First-principles data

According to r2SCAN, NbRhPt2 (P4/mmm) has an E_hull of 29 meV/atom, a cohesive energy of the solid of 6.47 eV atom⁻¹, a total DOS at the Fermi energy of 0.33 per eV per atom, a bare electronic specific heat coefficient γ of 3.12 mJ/(mol K²), a theoretical density of 15.96 g/cm3 and a formation enthalpy with spin-orbit coupling of -0.649 eV atom⁻¹.

According to PBEsol+DMFT, TiSb4 (Cmmm) has a Sommerfeld coefficient of 12.115 mJ/(mol K²).

According to r2SCAN, Rh3HfSc2 (Cmmm) has an E_hull of 8 meV/atom, a cohesive energy of the solid of 6.15 eV atom⁻¹, a total DOS at the Fermi energy of 0.70 per eV per atom, a bare electronic specific heat coefficient γ of 9.90 mJ/(mol K²), a theoretical density of 9.48 g/cm3 and a formation enthalpy with spin-orbit coupling of -1.025 eV atom⁻¹.

According to r2SCAN, CuPtPd2 (Cmmm) has an E_hull of 0.0 meV/atom, a cohesive energy of the solid of 4.55 eV atom⁻¹, a total DOS at the Fermi energy of 0.97 per eV per atom, a bare electronic specific heat coefficient γ of 9.12 mJ/(mol K²), a theoretical density of 13.73 g/cm3 and a formation enthalpy with spin-orbit coupling of -0.104 eV atom⁻¹.

At the r2SCAN+rVV10 level, Si-La-O glass (cation ratio Si:La = 94:6) (remark: a learned potential made the glass; the cells have voids) shows a vibrational contribution to the entropy at room temperature of 1.77 k_B per atom and a ZPE of 102 meV/atom.

At the r2SCAN level, In7Ir2Zr (I4/mmm) shows an E_hull of 29 meV/atom, a cohesive energy of the solid of 3.99 eV atom⁻¹, a total DOS at the Fermi energy of 0.30 per eV per atom, a bare electronic specific heat coefficient γ of 7.1 mJ/(mol K²), a theoretical density of 9.78 g/cm3 and a formation enthalpy with spin-orbit coupling of -0.317 eV atom⁻¹.

At the PBEsol+DMFT level, Ti6AgSn2 (P-62m) shows a Sommerfeld coefficient of 27.738 mJ/(mol K²).

According to r2SCAN+rVV10, Nb3CoSe8 (Pmm2) has an E_hull of 57 meV/atom, a cohesive energy of the solid of 4.70 eV atom⁻¹, a total DOS at the Fermi energy of 0.44 per eV per atom, a bare electronic specific heat coefficient γ of 12.4 mJ/(mol K²) and a theoretical density of 6.29 g/cm3.

At the r2SCAN+rVV10 level, Ba3Pd2Sb4 (C2/m) shows an E_hull of 14 meV/atom, a cohesive energy of the solid of 3.99 eV atom⁻¹, a total DOS at the Fermi energy of 0.38 per eV per atom, a bare electronic specific heat coefficient γ of 8.01 mJ/(mol K²), a theoretical density of 6.57 g/cm3 and a formation enthalpy with spin-orbit coupling of -1.019 eV atom⁻¹.

According to PBEsol+DMFT, CsCl-type RuSi (-2.4% axial strain in the [111] direction) has a Sommerfeld coefficient of 0.524 mJ/(mol K²).

According to r2SCAN, Cu2RhZr (I4/mmm) has an E_hull of 2 meV/atom, a cohesive energy of the solid of 5.17 eV atom⁻¹, a total DOS at the Fermi energy of 0.33 per eV per atom, a bare electronic specific heat coefficient γ of 3.12 mJ/(mol K²) and a theoretical density of 9.23 g/cm3.

At the PBEsol+DMFT level, Co6WNb (Pmm2) shows a Sommerfeld coefficient of 46.160 mJ/(mol K²).

According to r2SCAN, LaNiAl9 (P63/mmc) has an E_hull of 17 meV/atom, a cohesive energy of the solid of 4.04 eV atom⁻¹, a total DOS at the Fermi energy of 0.41 per eV per atom, a bare electronic specific heat coefficient γ of 10.7 mJ/(mol K²) and a theoretical density of 3.78 g/cm3.

According to PBEsol, ZrO2 (P42/nmc) (at 10 GPa) has a lowest zone-centre optic mode frequency (negative when imaginary) of 152.4 1/cm, an αV/3 (300 K) of 7.412 ppm/°C, a linear thermal expansion coefficient perpendicular to the c axis at room temperature of 6.876 ppm/°C, a CTE ∥ c at room temperature of 8.486 ppm/°C, a Grüneisen parameter at room temperature of 1.843 and a Cp at room temperature of 55.86 J/(mol K). When ZrO2 (tetragonal, P42/nmc) at ambient pressure is measured, the linear thermal expansion coefficient is 10 10⁻⁶/K (ceramic, yttria-stabilised (Y-TZP)), the linear thermal expansion coefficient is 10.5 10⁻⁶/K (ceramic, 303 to 873 K, Y2O3-stabilised (Y-TZP)), the linear thermal expansion coefficient is 11.4 10⁻⁶/K (along c, yttria-stabilised) and the heat capacity is 51.6 J/(mol K) (ceramic, 298 K).

At the r2SCAN level, ordered Mg0.5Zn0.5S (Pmn21) shows a constant-volume heat capacity (Cv, 50 K) of 10.2 J/(mol K), a constant-volume heat capacity (Cv, 100 K) of 23.6 J/(mol K), a constant-volume heat capacity (Cv, 200 K) of 39.0 J/(mol K), a constant-volume heat capacity (Cv, 298 K) of 44.4 J/(mol K), a constant-volume heat capacity (Cv, 600 K) of 48.4 J/(mol K) and a constant-volume heat capacity (Cv, 1000 K) of 49.4 J/(mol K).

At the r2SCAN level, CaLaCo (Cmcm) shows an E_hull of 73 meV/atom, a cohesive energy of the solid of 3.55 eV atom⁻¹, a total DOS at the Fermi energy of 0.73 per eV per atom, a bare electronic specific heat coefficient γ of 5.13 mJ/(mol K²) and a theoretical density of 4.20 g/cm3.